First-principles data

DFT (r2SCAN) run on NaSrFeH6 in F-43m, cubic finished: EFG tensor eigenvalue V_zz for Na = 0.127 ×10²¹ V/m², EFG asymmetry parameter η at the Na site = 0.00, Na quadrupolar coupling magnitude = 0.320 MHz, highest Na NQR frequency = 0.160 MHz, EFG tensor eigenvalue V_zz for Sr = 1.01 ×10²¹ V/m², EFG asymmetry parameter η at the Sr site = 0.00
DFT (r2SCAN) run on TiSnSb in Fddd finished: EFG tensor eigenvalue V_zz for Ti = -4.04 ×10²¹ V/m², EFG asymmetry parameter η at the Ti site = 0.31, Ti quadrupolar coupling magnitude = 24.1 MHz, highest Ti NQR frequency = 5.12 MHz, EFG tensor eigenvalue V_zz for Sn = -30.2 ×10²¹ V/m², EFG asymmetry parameter η at the Sn site = 0.38
DFT (r2SCAN) run on NiIrGa2 in P4/mmm, tetragonal finished: EFG tensor eigenvalue V_zz for Ni = -2.30 ×10²¹ V/m², EFG asymmetry parameter η at the Ni site = 0.00, Ni quadrupolar coupling magnitude = 9.02 MHz, highest Ni NQR frequency = 4.51 MHz, EFG tensor eigenvalue V_zz for Ga = -1.25 ×10²¹ V/m², EFG asymmetry parameter η at the Ga site = 0.00
r2SCAN+rVV10 run on C6H10Cl2Cu2N2O2 in C2/c, monoclinic finished: EFG tensor eigenvalue V_zz for N = -7.05 ×10²¹ V/m², EFG asymmetry parameter η at the N site = 0.25, N quadrupolar coupling magnitude = 3.48 MHz, highest N NQR frequency = 2.83 MHz, EFG tensor eigenvalue V_zz for Cu = -5.33 ×10²¹ V/m², EFG asymmetry parameter η at the Cu site = 0.39
DFT (r2SCAN) run on LaIr2SnGe in P4/nmm finished: EFG tensor eigenvalue V_zz for Ge = -4.35 ×10²¹ V/m², EFG asymmetry parameter η at the Ge site = 0.00, Ge quadrupolar coupling magnitude = 20.6 MHz, highest Ge NQR frequency = 3.44 MHz
r2SCAN+U run on CeOF (cerium oxide fluoride) in P4/nmm, tetragonal finished: EFG tensor eigenvalue V_zz for O = 0.24 ×10²¹ V/m², EFG asymmetry parameter η at the O site = 0.18, O quadrupolar coupling magnitude = 0.147 MHz, highest O NQR frequency = 0.044 MHz, EFG tensor eigenvalue V_zz for F = 0.084 ×10²¹ V/m², EFG asymmetry parameter η at the F site = 0.37
DFT (r2SCAN) run on ScZrFe in C2/m finished: EFG tensor eigenvalue V_zz for Sc = -1.50 ×10²¹ V/m², EFG asymmetry parameter η at the Sc site = 0.18, Sc quadrupolar coupling magnitude = 7.97 MHz, highest Sc NQR frequency = 1.70 MHz, EFG tensor eigenvalue V_zz for Zr = 3.94 ×10²¹ V/m², EFG asymmetry parameter η at the Zr site = 0.88
DFT (r2SCAN) run on V6MnAl in Pm-3, cubic finished: EFG tensor eigenvalue V_zz for V = 4.26 ×10²¹ V/m², EFG asymmetry parameter η at the V site = 0.57, V quadrupolar coupling magnitude = 5.35 MHz, highest V NQR frequency = 1.11 MHz, EFG tensor eigenvalue V_zz for Mn = 0.00 ×10²¹ V/m², EFG tensor eigenvalue V_zz for Al = 0.00 ×10²¹ V/m²